Within r2SCAN meta-GGA, K2PtNpO6 (potassium platinum neptunium oxide) in I4/mmm, No. 139 is found to have a Pt 5d contribution to N(EF) in states per eV per Pt atom of 1.66, a Np 6d contribution to N(EF) in states per eV per Np atom of 0.069, a Np 5f contribution to N(EF) in states per eV per Np atom of 0.13 and an O 2p contribution to N(EF) in states per eV per O atom of 0.36.
Within r2SCAN meta-GGA, In3Ga4P6As in R3m (+3% biaxial strain in the (0001) plane) (remark: without LO-TO splitting) is found to have a highest-frequency Γ mode without LO–TO splitting of 371 cm⁻¹.
the Nb-Ru compound Nb3Ru in Cmcm, No. 63 (+3% biaxial strain in the (001) plane, other dimensions held) was studied in r2SCAN meta-GGA, where its mean distance to the closest neighbouring atom equals 2.815 angstrom, its shortest bond length from Nb to its first coordination sphere equals 2.810 angstrom and its longest center-to-vertex distance in the Nb coordination polyhedron equals 2.879 angstrom.
Within r2SCAN with HSE06 band edges, antisite Be on the Ge sublattice in Ag2BeGeS4 in I-4, No. 82 (remark: further charges may be stable) is found to have an unpaired-electron count n_unp at a net charge of 0 of 0.00, an unpaired-electron count n_unp at a net charge of -1 of 1 and an unpaired-electron count n_unp at a net charge of -2 of 0.00.